Simulation summary

Formula, Symmetry, Theory, Result
rhombohedral ordered In0.8Al0.2N, "R3m, rhombohedral", GFN1-xTB (tight binding), cell volume V (hexagonal axes) 490.7 Å³; number of atoms in the cell 30
orthorhombic Co3Fe, "Pmm2, orthorhombic", MEAM (force field), unit cell volume 45.10 Å³; number of formula units Z 1; volume per atom 11.28 Å³